Computed values

Sr2HoMoO6 (P21/c)
functional: r2SCAN+U and HSE06
static dielectric constant ε0: 27.6

TeSe3O (No. 1), Se vacancy defect (VSe), Wyck. 1a, frac. coords. 0.12 0.56 0.36
functional: r2SCAN+rVV10 with HSE06 band edges
remark: further charges may be stable; From another starting structure this defect rearranged the whole cell, so a lower form exists, its energies are upper limits, and its levels may be wrong
zero-phonon line (ZPL) for electron capture at q = +2: 1.48 eV
Franck-Condon shift dFC for capture of an electron by a center of charge +2: 0.88 eV
mean phonon energy ħω for electron capture at q = +2: 10 meV
lower limit on the Huang–Rhys factor for electron capture by a center of charge +2: 89.2
classical barrier for electron capture by multiphonon emission at a center of charge +2: 0.10 eV
Eem (radiative e⁻ capture, initial charge +2): 0.60 eV

SrAu2SiS4 (I222)
functional: r2SCAN+rVV10
remark: has imaginary modes; without LO-TO splitting
highest Γ-point phonon frequency: 506 1/cm

In2HgTe2 (P-1), Pb substituting for In (next to 2 Hg and 4 Te), 1 in 12
functional: SG4
remark: doubtful: it includes the strain energy of another functional's geometry
ΔE_sub: 0.10 eV

MnCr2SiSe6 (No. 146), (0001) in-plane biaxial strain of +1%
functional: PBEsol+DMFT
largest lasting magnetic moment of any d shell in the paramagnetic regime: 4.385 μB
largest unscreened (instantaneous) d-shell local moment: 4.439 μB

Rb5H3Cl2 (C2/m)
functional: r2SCAN+rVV10
mean atomic volume: 29.9 Å3/atom

Se(10-10) on a Si2N2O(110) substrate, fit 3
functional: r2SCAN+rVV10 with HSE06 band edges
VBO (Se − Si2N2O): 1.31 eV
CBO (Se − Si2N2O): -3.77 eV

SrCaZnP2 (Cmc21)
functional: r2SCAN
remark: signs depend on the cell's orientation
linear electrooptic coefficient r33 (ionic term): 1.19 pm/V
linear electrooptic coefficient r23 (ionic term): -0.53 pm/V
linear electrooptic coefficient r13 (ionic term): -0.42 pm/V
linear electrooptic coefficient r42 (ionic term): -0.03 pm/V
linear electrooptic coefficient r51 (ionic term): 0.03 pm/V